Calculated properties

We ran r²SCAN+rVV10 on I8In5La (#82) and found that its formation energy ΔEcp relative to the most competing phases is 39 meV atom⁻¹.
When MgSe6Y5 (#12) is calculated with DFT-r2SCAN, the reflectivity for light of wavelength 450 nm is 10 %, the reflectivity for light of wavelength 550 nm is 50 %, the reflectivity for light of wavelength 633 nm is 68 % and the reflectivity for light of wavelength 650 nm is 70 %.
When S3SeZr2 (#12) is calculated with r²SCAN+rVV10 shifted to the HSE06 gap, the long-wavelength refractive index is 2.92, the ε_inf is 8.56, the refractive index n (λ = 589 nm) is 3.84, the birefringence Δn at long wavelengths is 0.496, the birefringence at 589 nm is 1.238 and the energy at which direct absorption first reaches 1 per micrometre is 2.07 eV.
When AlIrMnTa (#216) is calculated with r²SCAN + SOC, the valence-band spin-orbit splitting ΔSO is 0.026 eV, the VB spin splitting is 0.00 meV and the spin-splitting energy ΔE (CB) is 0.00 meV.
When Cu3In4N5Sr8 (#71) is calculated with DFT-r2SCAN, the K0 is 54 GPa.
We ran DFT-r2SCAN on AlCa3 (#62) and found that its number of electrons in occupied 3p states per Al atom is 3.7 and its band center ε_3p − EF of occupied Al states is -1.21 eV.
We ran AM05 on Co2ZrSi2 (I4/mmm) (remark: doubtful: it includes the strain energy of another functional's geometry) and found that its formation energy is -0.91 eV per atom.
When Ag2Mg6Sr (#123) is calculated with DFT-r2SCAN, the Fermi-level DOS projected onto Sr 4d orbitals (per eV per Sr atom) is 0.76 and the Fermi-level DOS projected onto Ag 4d orbitals (per eV per Ag atom) is 0.034.